First-principles data

BiNiIrO6 (P42nm, tetragonal), calculated at 600 K / r2SCAN+U / wavenumber below which vibrational modes carry 50% of the heat current: 62 cm^-1 / wavenumber below which vibrational modes carry 90% of the heat current: 134 cm^-1
VPd3 (Pm-3m, cubic), calculated at 300 K / r²SCAN / wavenumber below which vibrational modes carry 50% of the heat current: 88 cm^-1 / wavenumber below which vibrational modes carry 90% of the heat current: 156 cm^-1
CsMn4Cl9 (I41/a), at 300 K / r2SCAN+U+rVV10 / wavenumber below which vibrational modes carry 50% of the heat current: 27 cm^-1 / wavenumber below which vibrational modes carry 90% of the heat current: 73 cm^-1
lithium manganate(V) (Pmn21, orthorhombic), calculated at 600 K / r2SCAN+U / wavenumber below which vibrational modes carry 50% of the heat current: 88 cm^-1 / wavenumber below which vibrational modes carry 90% of the heat current: 243 cm^-1